First-principles data

| Crystal | Symmetry | Method | Cell volume V (20 atoms) [Å³] |
|---|---|---|---|
| LiCuPt2O6 | Cm | r²SCAN | 292.2 |